LDA predicts that PdAuIn₂ (space group No. 225) (lattice parameters set to PdNiIn₂ values) has a lowest optical phonon frequency at Γ (imaginary shown as negative) of 122.4 cm⁻¹.